Calculated properties

crystal	symmetry	system	functional	remark	result
Sr$_{5}$La$_{3}$Mn$_{4}$W$_{4}$O$_{24}$	P1	-	r2SCAN+U	-	sizes of spin moments (with spin-orbit coupling, Mn) 4.17 μB; net spin moment (with spin-orbit coupling) 17.09 μB per formula unit
Y$_{3}$RuPt$_{2}$In$_{2}$Sn	Amm2	-	r2SCAN	-	states at the Fermi level per eV per atom of its element (Y 4d) 0.75; states at the Fermi level per eV per atom of its element (Ru 4d) 0.83; states at the Fermi level per eV per atom of its element (Pt 5d) 0.15; states at the Fermi level per eV per atom of its element (In 5s) 0.024; states at the Fermi level per eV per atom of its element (In 5p) 0.56; states at the Fermi level per eV per atom of its element (Sn 5s) 0.024
Cs2GeBr2Cl4	I4/mmm	-	r2SCAN+rVV10	-	electrons per atom (filled shells, Cs 5p) 6.0; band centre from the valence band top (filled shells, Cs 5p) -6.16 eV; electrons per atom (filled shells, Ge 4s) 1.2; band centre from the valence band top (filled shells, Ge 4s) -9.05 eV; electrons per atom (filled shells, Ge 4p) 2.0; electrons per atom (filled shells, Br 4p) 5.4
CdInPSe(11$\bar{2}$0) surface	R3m	film 10.5 angstroms in thickness	LDA	doubtful: it includes the strain energy of another functional's geometry	surface energy 0.59 J/m²
C$_{4}$H$_{10}$N$_{4}$O$_{2}$	C2/c	-	r2SCAN+rVV10	-	electrons per atom (filled shells, C 2p) 3.0; band centre from the valence band top (filled shells, C 2p) -5.52 eV; electrons per atom (filled shells, H 1s) 0.6; band centre from the valence band top (filled shells, H 1s) -5.49 eV; electrons per atom (filled shells, O 2p) 4.4; band centre from the valence band top (filled shells, O 2p) -3.49 eV
C$_{24}$H$_{26}$Cl$_{2}$N$_{4}$O$_{12}$	P2/c	-	r2SCAN+rVV10 shifted to the HSE06 gap	-	refractive index at 589 nm (at 22° from c) 1.65; refractive index at 589 nm (along b) 1.83; refractive index at 589 nm (at 45° from a) 1.96
PtNi4	I4/m	-3% uniaxial strain along [110]	r2SCAN	-	lowest optical phonon at the zone centre (negative if imaginary) 156.0 cm⁻¹
SrCaOsH$_{6}$	F$\bar{4}$3m	-	HSE06+BSE	-	refractive index at 589 nm with excitons 2.204